{"compound": "Li₃BiO₄", "space_group": "P2/c", "method": "HSE06", "conventional cell volume [Å³]": 162.7, "number of atoms in the cell": 16}
{"compound": "Zr₃Ta₂AlC₂", "space_group": "P3m1", "method": "PET-OMat-S (machine-learned potential)", "conventional cell volume (8 atoms) [Å³]": 133.6}
{"compound": "SiO₂ (silicon dioxide)", "space_group": "P6₃22", "method": "LDA", "conventional cell volume (12 atoms) [Å³]": 176.1}
{"compound": "TlAg₂ICl₆", "space_group": "P1", "method": "r2SCAN+rVV10", "conventional cell volume (10 atoms) [Å³]": 265.2}
{"compound": "CeCu₂Si₂", "space_group": "I4/mmm", "method": "PBEsol", "conventional cell volume (10 atoms) [Å³]": 157.7}
{"compound": "Bi2S2ICl", "space_group": "Pmn21", "method": "r2SCAN+D3(BJ)", "conventional cell volume (12 atoms) [Å³]": 340.4, "volume per atom [Å³]": 28.37}
{"compound": "Au₃Zn", "space_group": "Immm", "method": "MACE-MPA-0 (machine-learned potential)", "conventional cell volume [Å³]": 138.4, "number of atoms in the cell": 8}
{"compound": "Ba₂Au₄Ga₃Bi", "space_group": "P4̄m2", "method": "r2SCAN", "conventional cell volume (Z = 1) [Å³]": 245.1}
{"compound": "Li7Ag2As3", "space_group": "Imm2", "method": "HSE06", "conventional cell volume [Å³]": 360.2, "number of atoms in the cell": 24}
{"compound": "Sn₂CGe", "space_group": "P6₃mc", "method": "MACE-MPA-0 (machine-learned potential)", "conventional cell volume [Å³]": 177.6, "number of atoms in the cell": 8}
{"compound": "pyrite palladium diselenide", "method": "CHGNet 0.3.0 (machine-learned potential)", "conventional cell volume [Å³]": 242.0, "number of formula units Z": 4}
{"compound": "Zr₇N₈", "space_group": "Fm3̄m", "method": "r2SCAN", "conventional cell volume [Å³]": 759.0, "number of formula units Z": 4, "volume per atom [Å³]": 12.65}
{"compound": "CrB-type yttrium monosilicide", "space_group": "Cmcm", "method": "r2SCAN+D4", "conventional cell volume (8 atoms) [Å³]": 172.4}
{"compound": "K3NaPd2Te4", "space_group": "Pmm2", "method": "r2SCAN", "conventional cell volume [Å³]": 315.4, "number of atoms in the cell": 10}
{"compound": "RbZnSb", "space_group": "F-43m", "method": "r2SCAN+D3(BJ)", "conventional cell volume (Z = 4) [Å³]": 360.9, "volume per atom [Å³]": 30.07}
{"compound": "KYS₂", "space_group": "R3̄m", "method": "PET-MAD-S 1.6 (machine-learned potential)", "conventional cell volume (hexagonal axes, Z = 3) [Å³]": 311.0}